Q: What does r2SCAN+rVV10 give for La3CSb in #63?
A: The E above hull is 47 meV per atom, the atomisation energy per atom is 5.37 eV per atom, the DOS(E_F) is 0.64 per eV per atom, the Sommerfeld parameter γ from the bare DOS at E_F is 7.55 mJ/(mol K²), the crystal density is 6.56 g/cm³ and the formation energy with SOC is -0.736 eV per atom.

Q: What does PBEsol give for orthorhombic NiTiSi in #62?
A: The min. optical phonon freq. at Γ (imag. as negative) is 157.3 cm-1, the average linear thermal expansion coefficient at 300 K is 8.145 ppm/°C, the Grüneisen γ(300 K) is 1.614, the heat capacity at constant pressure (300 K) is 66.06 J/(mol K) and the entropy S at T = 298.15 K is 66.90 J/(mol K).

Q: What does r²SCAN give for RhFeAs in #11?
A: The E above hull is 141 meV per atom, the atomisation energy per atom is 4.57 eV per atom, the DOS(E_F) is 0.25 per eV per atom, the Sommerfeld parameter γ from the bare DOS at E_F is 1.74 mJ/(mol K²) and the crystal density is 9.40 g/cm³.

Task: estimate the PBEsol+DMFT result for Zn6FePtBa2 in #225 (under 8 GPa).
Answer: Sommerfeld parameter γ 14.34 mJ/(mol K²)

Task: estimate the r²SCAN result for Pd6Cu2Ag in Fmmm.
Answer: E above hull 29 meV per atom, atomisation energy per atom 3.96 eV per atom, DOS(E_F) 0.83 per eV per atom, Sommerfeld parameter γ from the bare DOS at E_F 17.55 mJ/(mol K²) and crystal density 11.15 g/cm³

Task: estimate the r²SCAN result for GaNi2Zr2 in #71.
Answer: E above hull 40 meV per atom, atomisation energy per atom 5.26 eV per atom, DOS(E_F) 0.70 per eV per atom, Sommerfeld parameter γ from the bare DOS at E_F 8.30 mJ/(mol K²) and crystal density 7.69 g/cm³

Q: What does PBEsol+DMFT give for Bi2ZnNi9 in #123?
A: The Sommerfeld parameter γ is 39.30 mJ/(mol K²).

Q: What does r²SCAN give for Zn3AgIr2 in #65?
A: The E above hull is 38 meV per atom, the atomisation energy per atom is 3.78 eV per atom, the DOS(E_F) is 0.18 per eV per atom, the Sommerfeld parameter γ from the bare DOS at E_F is 2.52 mJ/(mol K²), the crystal density is 13.58 g/cm³ and the formation energy with SOC is -0.175 eV per atom.

Q: What does PBEsol+DMFT give for an ultrathin sheet of NbGeTe4 in #36 (1L nanosheet)?
A: The Sommerfeld parameter γ is 11.142 mJ/(mol K²).

Task: estimate the r²SCAN result for TaMn2B4 in Immm.
Answer: S_vib at 50 K 2.1 J/(mol K), S_vib at 100 K 16.8 J/(mol K), S_vib at 200 K 57.4 J/(mol K), S_vib at 298 K 98.7 J/(mol K), S_vib at 600 K 196.0 J/(mol K) and S_vib at 1000 K 278.6 J/(mol K)

Q: What does r²SCAN give for La2PdSn2 in C2/m?
A: The E above hull is 20 meV per atom, the atomisation energy per atom is 4.64 eV per atom, the DOS(E_F) is 0.53 per eV per atom, the Sommerfeld parameter γ from the bare DOS at E_F is 6.25 mJ/(mol K²), the crystal density is 7.22 g/cm³ and the formation energy with SOC is -0.941 eV per atom.

Task: estimate the PBEsol+DMFT result for B19 PtV in #51.
Answer: Sommerfeld parameter γ 6.192 mJ/(mol K²)

Task: estimate the r²SCAN result for Nb4SiSb2 in #140.
Answer: E above hull 0.0 meV per atom, atomisation energy per atom 5.60 eV per atom, DOS(E_F) 0.60 per eV per atom, Sommerfeld parameter γ from the bare DOS at E_F 9.87 mJ/(mol K²), crystal density 7.95 g/cm³ and formation energy with SOC -0.529 eV per atom

Q: What does r²SCAN give for AlGaBa3Si2 in #44?
A: The E above hull is 0.0 meV per atom, the atomisation energy per atom is 3.64 eV per atom, the DOS(E_F) is 0.36 per eV per atom, the Sommerfeld parameter γ from the bare DOS at E_F is 6.02 mJ/(mol K²) and the crystal density is 4.31 g/cm³.

Q: What does r2SCAN+rVV10 give for Ag2GeTe3 in #44?
A: The E above hull is 21 meV per atom, the atomisation energy per atom is 3.03 eV per atom, the DOS(E_F) is 0.17 per eV per atom, the Sommerfeld parameter γ from the bare DOS at E_F is 2.40 mJ/(mol K²), the crystal density is 6.03 g/cm³ and the formation energy with SOC is -0.042 eV per atom.

Task: estimate the r²SCAN result for BaPt6B4 in P-3m1.
Answer: E above hull 4 meV per atom, atomisation energy per atom 6.04 eV per atom, DOS(E_F) 0.28 per eV per atom, Sommerfeld parameter γ from the bare DOS at E_F 7.3 mJ/(mol K²), crystal density 12.73 g/cm³ and formation energy with SOC -0.472 eV per atom

Q: What does r²SCAN give for CuAgAl in I4mm?
A: The E above hull is 74 meV per atom, the atomisation energy per atom is 3.54 eV per atom, the DOS(E_F) is 0.20 per eV per atom, the Sommerfeld parameter γ from the bare DOS at E_F is 1.41 mJ/(mol K²) and the crystal density is 7.67 g/cm³.

Task: estimate the r2SCAN+rVV10 result for SrCa2LaSe4 in P2/m.
Answer: E above hull 46 meV per atom, atomisation energy per atom 4.96 eV per atom, DOS(E_F) 0.27 per eV per atom, Sommerfeld parameter γ from the bare DOS at E_F 5.12 mJ/(mol K²) and crystal density 4.73 g/cm³

Task: estimate the r2SCAN+DMFT at 600 K with a fixed double counting, paramagnetic result for Ti3GeC2 MAX phase.
Answer: band gap of the paramagnetic state from DMFT 0.0 eV, DMFT mass enhancement 1.10, DMFT Sommerfeld coefficient C_el/T per formula unit 5.0 mJ/(mol K²), maximum DMFT instantaneous local moment √⟨m_z²⟩ 1.53 Bohr magnetons and largest long-lived local moment of the paramagnet along a single axis from dynamical mean-field theory 0.09 Bohr magnetons
Experimentally, it has a band gap of 0 eV (MAX phase, a metal, no gap) and a Sommerfeld coefficient of 6.42 mJ/(mol K²) (MAX phase, low-temperature heat capacity).

Task: estimate the r²SCAN result for CrSi4P4 in #1.
Answer: E above hull 36 meV per atom, atomisation energy per atom 4.18 eV per atom, DOS(E_F) 0.21 per eV per atom, Sommerfeld parameter γ from the bare DOS at E_F 4.50 mJ/(mol K²) and crystal density 3.11 g/cm³

Task: estimate the r2SCAN+rVV10 result for Bi4Ag3PdBa2 in #115.
Answer: E above hull 53 meV per atom, atomisation energy per atom 3.36 eV per atom, DOS(E_F) 0.44 per eV per atom, Sommerfeld parameter γ from the bare DOS at E_F 10.4 mJ/(mol K²), crystal density 9.09 g/cm³ and formation energy with SOC -0.485 eV per atom

Q: What does r²SCAN give for Fe4VGe in #12?
A: The E above hull is 82 meV per atom, the atomisation energy per atom is 4.60 eV per atom, the DOS(E_F) is 0.62 per eV per atom, the Sommerfeld parameter γ from the bare DOS at E_F is 8.76 mJ/(mol K²) and the crystal density is 7.83 g/cm³.

Task: estimate the PBEsol+DMFT result for Co2NiNb in #123.
Answer: Sommerfeld parameter γ 21.068 mJ/(mol K²)

Q: What does r²SCAN give for Zn2Rh7Y3 in #166?
A: The E above hull is 10 meV per atom, the atomisation energy per atom is 5.13 eV per atom, the DOS(E_F) is 0.62 per eV per atom, the Sommerfeld parameter γ from the bare DOS at E_F is 17.5 mJ/(mol K²) and the crystal density is 9.10 g/cm³.